Simulation summary

r2SCAN+rVV10 predicts that NbTl<sub>3</sub>S<sub>4</sub> [#217] has a bulk modulus B<sub>0</sub> of 28 GPa.

PET-OMat, Reuss's bound at 300 K, on a structure that the potential relaxed and DFT didn't predicts that fluorite cadmium fluoride has a bulk modulus B<sub>0</sub> of 85 GPa. In the lab, it shows a bulk modulus of 100.56 GPa (fluorite, 295 K, isothermal, ultrasonic pulse).